Simulation summary

At the r²SCAN+rVV10 shifted to the HSE06 gap level, C11H6ClO3P (P-1, No. 2) shows a long-wavelength limit of the optical refractive index n∞ of 1.93, an electronic dielectric constant of 3.72, a n(589 nm) of 2.03, a birefringence in the long-wavelength limit of 0.446, a birefringence at 589 nm of 0.538 and a reciprocal dispersive power of 11. At the r²SCAN+U shifted to the HSE06 gap level, Bi12MnO20 (C2) shows a long-wavelength limit of the optical refractive index n∞ of 2.29, an electronic dielectric constant of 5.27, a n(589 nm) of 2.38, a birefringence in the long-wavelength limit of 0.029, a birefringence at 589 nm of 0.042 and a direct optical absorption onset E_onset at 1 μm⁻¹ of 3.23 eV. At the r²SCAN shifted to the HSE06 gap level, Sr6Cu(CN2)2N3 (P21/c, No. 14) shows a long-wavelength limit of the optical refractive index n∞ of 2.17, an electronic dielectric constant of 4.71, a n(589 nm) of 2.34, a birefringence in the long-wavelength limit of 0.276, a birefringence at 589 nm of 0.412 and a direct optical absorption onset E_onset at 1 μm⁻¹ of 2.43 eV. According to r²SCAN+rVV10 shifted to the HSE06 gap, Ba8Sb4H2O (I4/mmm, No. 139) has a long-wavelength limit of the optical refractive index n∞ of 2.85, an electronic dielectric constant of 8.10, a n(589 nm) of 3.51, a birefringence in the long-wavelength limit of 0.041, a birefringence at 589 nm of 0.429 and a direct optical absorption onset E_onset at 1 μm⁻¹ of 1.17 eV. According to r²SCAN+rVV10 shifted to the HSE06 gap, TiTeSe4 (Imma, No. 74) has a long-wavelength limit of the optical refractive index n∞ of 4.50, an electronic dielectric constant of 20.2, a n(589 nm) of 3.56, a birefringence in the long-wavelength limit of 0.400, a birefringence at 589 nm of 0.969 and a direct optical absorption onset E_onset at 1 μm⁻¹ of 0.83 eV. According to r²SCAN+rVV10 shifted to the HSE06 gap, Sr5Br8Cl2 (P4/n, No. 85) has a long-wavelength limit of the optical refractive index n∞ of 1.82, an electronic dielectric constant of 3.33, a n(589 nm) of 1.86, a birefringence in the long-wavelength limit of 0.015, a birefringence at 589 nm of 0.016 and a reciprocal dispersive power of 37. According to r²SCAN+rVV10 shifted to the HSE06 gap, C19H18O3 (P-1) has a long-wavelength limit of the optical refractive index n∞ of 1.77, an electronic dielectric constant of 3.15, a n(589 nm) of 1.83, a birefringence in the long-wavelength limit of 0.280, a birefringence at 589 nm of 0.339 and a reciprocal dispersive power of 18. At the r²SCAN+U+rVV10 shifted to the HSE06 gap level, Rb2AgFeCl6 (Fm-3m) shows a long-wavelength limit of the optical refractive index n∞ of 2.04, an electronic dielectric constant of 4.15, a n(589 nm) of 2.33, a direct optical absorption onset E_onset at 1 μm⁻¹ of 2.51 eV, a calculated absorption onset energy minus bandgap of 0.46 eV and a direct optical absorption onset E_onset at 10 μm⁻¹ of 2.56 eV. According to r²SCAN+rVV10 shifted to the HSE06 gap, RbHTe (Amm2, No. 38) has a long-wavelength limit of the optical refractive index n∞ of 2.16, an electronic dielectric constant of 4.67, a n(589 nm) of 2.43, a birefringence in the long-wavelength limit of 0.785, a birefringence at 589 nm of 1.272 and a direct optical absorption onset E_onset at 1 μm⁻¹ of 2.91 eV. At the r²SCAN shifted to the HSE06 gap with spin–orbit coupling level, BiInS3 (P21/m, No. 11) shows a long-wavelength limit of the optical refractive index n∞ of 3.13, an electronic dielectric constant of 9.83, a n(589 nm) of 3.82, a birefringence in the long-wavelength limit of 0.299, a birefringence at 589 nm of 0.525 and a direct optical absorption onset E_onset at 1 μm⁻¹ of 1.63 eV. According to r²SCAN shifted to the HSE06 gap, ZnBeSe2 (Cm, No. 8) has a long-wavelength limit of the optical refractive index n∞ of 2.40, an electronic dielectric constant of 5.77, a n(589 nm) of 2.51, a birefringence in the long-wavelength limit of 0.039, a birefringence at 589 nm of 0.045 and a reciprocal dispersive power of 19. According to r²SCAN+U shifted to the HSE06 gap, Na2MnTiF8 (Cmmm) has a long-wavelength limit of the optical refractive index n∞ of 1.51, an electronic dielectric constant of 2.27, a n(589 nm) of 1.55, a birefringence in the long-wavelength limit of 0.112, a birefringence at 589 nm of 0.189 and a reciprocal dispersive power of 8.7.